DFT results

monoclinic ZrO2 (P2_1/c, No. 14), Sr_{Zr}–Ta_{Zr} center; HSE06 (remark: the host may rearrange around Sr_Zr–Ta_Zr(+1)); net spin moment (charge +1) 0 μB
BaW2S6 (C2/m, No. 12); PET-MAD-S 1.6 (machine-learned potential); lowest optical phonon at the zone centre (negative if imaginary) 49.60 cm⁻¹
Gd2RuB6 (Pbam); r²SCAN; mean Bader charge (Gd) 1.60 e; mean Bader charge (Ru) 0.01 e; mean Bader charge (B) -0.54 e
Lu2SeS2 (Immm, No. 71); r2SCAN+SOC; valence split off energy 0.24 eV; valence spin splitting 0.00 meV; valence spin splitting coefficient α 0.00 eV Å; conduction spin splitting 0.00 meV; conduction spin splitting coefficient α 0.00 eV Å
MgZn5CdO7 (Cm); HSE06; lattice constant a 23.52 Å; lattice constant b 3.272 Å; lattice constant c 4.619 Å; density 5.486 g/cm³; mean distance to the nearest neighbour 1.989 Å; β of the conventional cell 101.3 °
Fe(110) on a ScB2(10−11) substrate; r2SCAN+rVV10; work of separation 3.93 J/m²; work of adhesion (at most twice the metal's surface energy) 3.93 J/m²; contact angle 67 degrees; spacing 1.73 Å
Rb3PrPm2S6 (C2/m); r2SCAN+rVV10 shifted to the HSE06 gap (remark: 4f levels left out); onset of direct absorption at 1 per μm 3.59 eV; calculated onset above band gap 0.46 eV; onset of direct absorption at 10 per μm 3.69 eV; direct absorption at 589 nm 0.00 per μm; efficiency of an ideal solar cell 0.5 μm thick by direct absorption 0.8 %
RhS2Br12 (R-3m); r2SCAN+rVV10 (remark: has imaginary modes); most imaginary phonon frequency -16 cm-1